| Compound | Space group | Method | net magnetization [μB per atom] |
|---|---|---|---|
| Cs2TaTlPo4 | I-42m | r²SCAN+rVV10 | 0.00 |